When Si₂GeS₆ (Fdd2) is calculated with DFT-r2SCAN, the volume of the conventional unit cell (Z = 8) is 1884 Å³.

We ran PET-OMAD-S+D3(BJ) (machine-learned potential) on MgZnO₂ (Cm) and found that its volume of the conventional unit cell is 185.9 Å³ and its number of formula units Z is 4.

When Ti₅Ag₃ (P4/mmm) is calculated with DFT-HSE06 (remark: doubtful), the volume of the conventional unit cell is 137.7 Å³ and the number of formula units Z is 1.

We ran rMS-RPBEl on Ti₂HfC₃ (Immm) and found that its volume of the conventional unit cell (Z = 2) is 132.4 Å³ and its volume per atom is 11.03 Å³.

We ran PET-OMAD-S (machine-learned potential) on PbSiGe₂ (Cm) and found that its volume of the conventional unit cell (Z = 4) is 413.7 Å³.

We ran SevenNet-0 (machine-learned potential) on W₂FeB₂ (P4/mbm) and found that its volume of the conventional unit cell is 105.6 Å³, its number of formula units Z is 2 and its volume per atom is 10.56 Å³.

When W2Si2CN4 (P63/mmc) is calculated with DFT-PBE, the volume of the conventional unit cell is 202.5 Å³ and the number of atoms in the cell is 18.

When PbCd₃Se₄ (Cm) is calculated with DFT-r2SCAN, the volume of the conventional unit cell is 471.1 Å³, the number of atoms in the cell is 16 and the volume per atom is 29.44 Å³.

When fcc tungsten is calculated with GFN1-xTB (tight binding), the volume of the conventional unit cell (4 atoms) is 67.49 Å³.

We ran MACE-MPA-0+D3(BJ) (machine-learned potential) on C5H4N2O2 (P21/m) and found that its volume of the conventional unit cell (26 atoms) is 266.9 Å³.

When Eu2HfO5 (Cc) is calculated with DFT-r2SCAN, the volume of the conventional unit cell is 453.1 Å³ and the number of formula units Z is 4.

When Sn2SSe2Te (P3m1) is calculated with DFT (LDA), the volume of the conventional unit cell is 148.8 Å³, the number of atoms in the cell is 6 and the volume per atom is 24.80 Å³.